DFT results

Calculations on Ti4Nb4Al (space group #69) with r2SCAN meta-GGA yield a V/N of 17.6 A^3/atom.
Calculations on Al6NP2As3 (space group #156) with PET-OMat-S (machine-learned potential) yield a V/N of 20.3 A^3/atom.